First-principles data

a-Ga13Ge23Sb23Se41 (at.%) by r²SCAN+rVV10 (remark: a learned potential made the glass) -> density 5.13 g/cm³
Fe2NiPt3 (P4/mmm) by r²SCAN -> density 15.3 g/cm³
Mg4V2O9 (P-3c1) by r²SCAN+U -> density 3.83 g/cm³, energy above competing phases 66 meV/atom
Ba5CAs2 (I4/m) by r²SCAN -> density 4.73 g/cm³, energy above competing phases 82 meV/atom, cohesive energy 3.73 eV/atom, states at Fermi level 0.56 per eV per atom
LuRuO4 (P21/c) by r²SCAN (remark: elastically unstable) -> density 8.11 g/cm³
GaAl3Te6 (P-1) by r²SCAN -> density 4.35 g/cm³, energy above competing phases 4 meV/atom, cohesive energy 3.24 eV/atom
amorphous Fe53Ni25B11Si11 by r²SCAN (remark: a learned potential made the glass) -> density 7.364 g/cm³, mean coordination 12.13, mean bond length 2.489 Å, formation energy -0.065 eV/atom
Al4AsSb3 (Pmm2) by r²SCAN -> density 4.107 g/cm³, mean distance to the nearest neighbour 2.575 Å, lattice constant a 4.282 Å, lattice constant b 8.572 Å, lattice constant c 6.038 Å, mean distance from the Al site to its 4 nearest neighbours 2.622 Å
Ti3PtN (R-3c) by r²SCAN -> density 8.60 g/cm³
TiSnTaSe6 (P3m1) by r²SCAN+rVV10 -> density 6.441 g/cm³, mean distance to the nearest neighbour 2.616 Å, lattice constant a 3.628 Å, lattice constant c 18.57 Å, mean distance from the Sn site to its 6 nearest neighbours 2.661 Å
CsKMnBr4 (P21/m) by r²SCAN+U+rVV10 (remark: elastically unstable) -> density 3.66 g/cm³
Fe77Si7B16 metallic glass (at.%) by r²SCAN (remark: a learned potential made the glass) -> density 7.14 g/cm³
CuPtO2 (Pmna) by r²SCAN+U -> density 10.21 g/cm³, energy above competing phases -42 meV/atom
Cd2Te3O9 (P21/c) by r²SCAN+rVV10 -> density 6.62 g/cm³, energy above competing phases 0 meV/atom, cohesive energy 3.81 eV/atom
SrSmCuS3 (Pnma) by r²SCAN -> density 4.88 g/cm³, energy above competing phases -36 meV/atom
Ni61Mg16Si23 metallic glass (at.%) by r²SCAN (remark: a learned potential made the glass) -> density 6.395 g/cm³, mean coordination 12.127, mean bond length 2.562 Å, formation energy -0.338 eV/atom
RbN (C2/m) by r²SCAN+rVV10 -> density 2.32 g/cm³, energy above competing phases 11 meV/atom, cohesive energy 2.99 eV/atom, states at Fermi level 0.38 per eV per atom
Ba2NiPt3Sb4 (P-4m2) by r²SCAN -> density 9.77 g/cm³
ScTe2 (Pnma) by r²SCAN+rVV10 -> density 5.33 g/cm³, energy above competing phases 104 meV/atom, cohesive energy 4.17 eV/atom
a-Ga2O3–SnO2 (46 mol% Ga2O3, 54 mol% SnO2) by r²SCAN+rVV10 (remark: a learned potential made the glass) -> density 5.850 g/cm³, Young's modulus 121.099 GPa, mean coordination of the cations 5.171, mean bond length 1.974 Å, formation energy -1.884 eV/atom
Zr8O15 (Pmm2) by r²SCAN -> density 5.97 g/cm³, energy above competing phases 59 meV/atom, cohesive energy 7.44 eV/atom
YPaC2 (R-3m) by HSE06 -> density 8.67 g/cm³, energy above competing phases -42 meV/atom
BiSc7In8Se16 (C2/m) by HSEsol -> density 5.59 g/cm³, energy above competing phases 80 meV/atom
Ti32CuC28 (R32) by r²SCAN -> density 4.84 g/cm³, cohesive energy 6.95 eV/atom, states at Fermi level 0.322 per eV per atom